Calculated properties

[r2SCAN] ReMnSi (rhenium manganese silicide) (P-3m1, #164): magnetization M = 0.04 μ_B/atom
[r2SCAN] SrMoTeO6 (P-421m, #113): magnetization M = 0.00 μ_B/atom
[r2SCAN+rVV10] BaYAgS3 (barium yttrium silver sulfide) (C2/m, #12): magnetization M = 0.00 μ_B/atom
[PBE] Rh3Te (rhodium telluride) (P63/mmc, #194): magnetization M = 0.00 μ_B/atom
[r2SCAN+rVV10] CaGaN (P4/nmm): magnetization M = 0.00 μ_B/atom
[r2SCAN+rVV10] ZnCoS2 (zinc cobalt sulfide) (Pna21, #33): magnetization M = 0.00 μ_B/atom
[r2SCAN] Al3Si5P2 (I-4m2, #119): magnetization M = 0.00 μ_B/atom
[r2SCAN+rVV10] tetragonal barium titanate (P4mm, #99): magnetization M = 0.00 μ_B/atom